At the r²SCAN+rVV10 level, chalcopyrite cadmium tin arsenide shows a width of the hyperbolic range of photon energy of 0.00 eV, a chroma C* of 7, a lightness L* of 68, a redness a* of 4, a yellowness b* of 5 and a share of sunlight that a flat surface absorbs of 62 %.
According to r²SCAN, La$_4$N$_3$ (space group Pm-3m) has a formation energy of -1.28 eV/atom.
According to PBE, Dy3Co11B4 (space group P6/mmm) has a density of 9.20 g/cm³, an energy above competing phases of 3 meV/atom and a states at Fermi level of 1.04 per eV per atom.
At the PBEsol level, ordered Ta$_{0.5}$Nb$_{0.5}$Mo (space group Fm-3m) shows an elastic Debye temperature of 358.1 K.
According to MEAM (force field), rock-salt titanium nitride (space group Fm-3m) (uniaxially strained by +1.6% along [111]) has a lowest optical phonon at the zone centre (negative if imaginary) of 537.4 cm⁻¹.
At the PET-OMat-S (machine-learned potential) level, ScInAlN$_3$ (space group P3m1) (uniaxially strained by +2% along [0001]) shows a lowest optical phonon at the zone centre (negative if imaginary) of 114.9 cm⁻¹.
At the phonons alone in PBEsol, at 300 K level, HfCu$_2$ (space group I4/mmm) shows a mean free path of electrons at 300 K of 6.9 nm.
At the HSE06@PBE level, MgZnSSe (space group P3m1) shows a calculated smallest direct gap of 2.726 eV.
According to r²SCAN, KFeHgAs (space group P4/nmm) has a density of 6.10 g/cm³, a cohesive energy of 2.55 eV/atom and a states at Fermi level of 0.55 per eV per atom.
At the PBEsol+DMFT at 600 K level, CoTeO3 (space group Pnma) shows a magnetic ions' share of the states at the poorer edge of the gap by DMFT, taken as 0 if there is no gap or a wide band sets it of 26 % and a mean lasting moment of the Co atoms by DMFT of 2.9 μB.
At the r²SCAN+D4 level, TeSe (space group P3$_2$21) shows a formation energy of -0.01 eV/atom.
According to PET-OMat-S (machine-learned potential), CuCd (space group Pm-3m) (+1.5% biaxial (001) strain at constant perpendicular cell length) has an energy relative to the unstrained cell of 3.859 meV/atom and a mean in-plane stress, positive in tension of 2.441 GPa.
According to r²SCAN+rVV10, LaRhGe (space group Pmmn) (spin-paired calculation) has a formation energy of -0.95 eV/atom.
At the PET-MAD-S 1.6 (machine-learned potential) level, a sheet of TiSe2 (+3% biaxial strain in its plane) shows a lowest optical phonon at the zone centre (negative if imaginary) of 22.72 cm⁻¹.
According to PET-OMAD-S (machine-learned potential), NbW2CN2 (space group Cm) has a bulk modulus of 350 GPa.
According to an independent-particle absorption spectrum (r²SCAN+D4, shifted to HSE06's gap), tungsten trioxide (space group P6mm) (remark: by direct transitions alone, 0.68 eV above the indirect gap) has a photon energy at which absorption reaches 1 per μm of 4.41 eV.